Task: estimate the r²SCAN result for YCu8Al4 [I4/mmm].
Answer: E_hull 72 meV per atom, E_coh 4.07 eV per atom, D(E_F) 0.36 per eV per atom, Sommerfeld parameter γ from the bare DOS at E_F 11.0 mJ/(mol K²) and mass density 6.47 g/cm^3

Task: estimate the PBEsol+DMFT result for ZrV2S3Se3 [P3m1].
Answer: γ_el 41.796 mJ/(mol K²)

Q: What does r2SCAN, quasi-harmonic to first order, at constant pressure, with the electrons' part, if any give for LuAlO3 [Pnma]?
A: The heat capacity at constant pressure at 300 K (r2SCAN) is 91.5 J/(mol K).

Task: estimate the r2SCAN+rVV10 result for Ca3SnSe4 [P4/mmm].
Answer: phonon entropy at 50 K 37.6 J/(mol K), phonon entropy at 100 K 114.4 J/(mol K), phonon entropy at 200 K 230.4 J/(mol K), phonon entropy at 298 K 304.8 J/(mol K), phonon entropy at 600 K 441.6 J/(mol K) and phonon entropy at 1000 K 543.2 J/(mol K)

Q: What does r²SCAN give for YScRh₂Ga₄ [Amm2]?
A: The E_hull is 45 meV per atom, the E_coh is 4.62 eV per atom, the D(E_F) is 0.60 per eV per atom, the Sommerfeld parameter γ from the bare DOS at E_F is 11.28 mJ/(mol K²) and the mass density is 7.43 g/cm^3.

Task: estimate the r²SCAN result for Sc₂RuPdGa₄ [Amm2].
Answer: E_hull 38 meV per atom, E_coh 4.40 eV per atom, D(E_F) 0.63 per eV per atom, Sommerfeld parameter γ from the bare DOS at E_F 12.00 mJ/(mol K²) and mass density 7.16 g/cm^3

Task: estimate the r2SCAN+rVV10 result for amorphous hafnium lanthanum oxynitride (Hf₀.₆La₀.₄O₁.₃₇₇N₀.₂₈₂) (remark: a learned potential made the glass).
Answer: S_vib at T = 300 K 2.77 k_B per atom and ZPVE 60.0 meV per atom

Q: What does r²SCAN give for Y₂PdAl₃ [P6₃/mmc]?
A: The E_hull is 28 meV per atom, the E_coh is 4.59 eV per atom, the D(E_F) is 0.63 per eV per atom, the Sommerfeld parameter γ from the bare DOS at E_F is 8.88 mJ/(mol K²) and the mass density is 5.17 g/cm^3.

Task: estimate the r²SCAN result for La3Co2Zn9 [Immm].
Answer: E_hull 92 meV per atom, E_coh 2.70 eV per atom, D(E_F) 0.64 per eV per atom, Sommerfeld parameter γ from the bare DOS at E_F 21.1 mJ/(mol K²) and mass density 7.11 g/cm^3

Task: estimate the PBEsol+DMFT result for VSi₂ (vanadium disilicide) [Fddd].
Answer: γ_el 4.401 mJ/(mol K²)
When VSi2 (P6222) is measured, the Sommerfeld coefficient is 6.06 mJ/(mol K²) (low-temperature specific heat).

Q: What does PBEsol+DMFT give for HfCo₂Ga [Pm-3m]?
A: The γ_el is 12.008 mJ/(mol K²).

Task: estimate the r2SCAN+U result for Tl2NiPtO6 [C2/m].
Answer: E_hull 88 meV per atom, D(E_F) 0.016 per eV per atom, Sommerfeld parameter γ from the bare DOS at E_F 0.4 mJ/(mol K²), mass density 10.67 g/cm^3 and heat of formation with spin-orbit effects included -0.888 eV per atom

Task: estimate the r²SCAN result for W₂Mo₅ [C2/m].
Answer: E_hull 3 meV per atom, E_coh 6.30 eV per atom, D(E_F) 0.51 per eV per atom, Sommerfeld parameter γ from the bare DOS at E_F 8.47 mJ/(mol K²), mass density 12.79 g/cm^3 and heat of formation with spin-orbit effects included 0.005 eV per atom

Q: What does r²SCAN give for AmMg₃P₃ [P6₃/mmc]?
A: The E_hull is 35 meV per atom, the E_coh is 3.46 eV per atom, the D(E_F) is 0.43 per eV per atom, the Sommerfeld parameter γ from the bare DOS at E_F is 7.14 mJ/(mol K²), the mass density is 4.30 g/cm^3 and the heat of formation with spin-orbit effects included is -0.968 eV per atom.

Q: What does PBEsol+DMFT give for L21 ZrNi₂Ga?
A: The γ_el is 10.120 mJ/(mol K²).
In experiments on it, the Sommerfeld coefficient is 17.32 mJ/(mol K²) (Heusler, normal state, superconductivity suppressed by field, low-temperature specific heat).

Q: What does r2SCAN, quasi-harmonic to first order, at constant pressure, with the electrons' part, if any give for YMgO [Cmce]?
A: The heat capacity at constant pressure at 300 K (r2SCAN) is 66.3 J/(mol K).

Task: estimate the r²SCAN result for colusite Cu₁₃CrGe₃S₁₆.
Answer: E_hull 1 meV per atom, E_coh 3.87 eV per atom, D(E_F) 0.30 per eV per atom, Sommerfeld parameter γ from the bare DOS at E_F 23.8 mJ/(mol K²) and mass density 4.61 g/cm^3

Task: estimate the r²SCAN result for Zr8Sn4CN3 [P-3m1].
Answer: E_hull 43 meV per atom, E_coh 6.17 eV per atom, D(E_F) 0.38 per eV per atom, Sommerfeld parameter γ from the bare DOS at E_F 14.6 mJ/(mol K²), mass density 7.47 g/cm^3 and heat of formation with spin-orbit effects included -1.133 eV per atom

Task: estimate the r²SCAN result for Sr₈Pd₃Pt₂ [Cmmm].
Answer: E_hull 40 meV per atom, E_coh 3.51 eV per atom, D(E_F) 0.15 per eV per atom, Sommerfeld parameter γ from the bare DOS at E_F 4.7 mJ/(mol K²), mass density 5.80 g/cm^3 and heat of formation with spin-orbit effects included -0.568 eV per atom

Q: What does r²SCAN give for ordered MoAs₀.₅P₀.₅ [Imm2]?
A: The E_hull is 68 meV per atom, the E_coh is 4.82 eV per atom, the D(E_F) is 0.64 per eV per atom, the Sommerfeld parameter γ from the bare DOS at E_F is 3.02 mJ/(mol K²) and the mass density is 8.07 g/cm^3.

Task: estimate the r²SCAN result for Ca₄LaIn₅ [P4/mmm].
Answer: E_hull 10 meV per atom, E_coh 3.02 eV per atom, D(E_F) 0.49 per eV per atom, Sommerfeld parameter γ from the bare DOS at E_F 11.5 mJ/(mol K²) and mass density 5.03 g/cm^3

Task: estimate the r²SCAN result for AcRhSbO [P4/nmm].
Answer: E_hull 0.0 meV per atom, E_coh 5.62 eV per atom, D(E_F) 0.33 per eV per atom, Sommerfeld parameter γ from the bare DOS at E_F 3.16 mJ/(mol K²), mass density 9.00 g/cm^3 and heat of formation with spin-orbit effects included -2.029 eV per atom

Task: estimate the r²SCAN result for Hf3Ga3Al2 [Cmcm].
Answer: E_hull 29 meV per atom, E_coh 4.87 eV per atom, D(E_F) 0.31 per eV per atom, Sommerfeld parameter γ from the bare DOS at E_F 5.76 mJ/(mol K²), mass density 9.46 g/cm^3 and heat of formation with spin-orbit effects included -0.519 eV per atom

Task: estimate the PBEsol+DMFT result for CuCo2Sn2 [Pmma] (-0.8% biaxial strain in the (100) plane).
Answer: γ_el 13.320 mJ/(mol K²)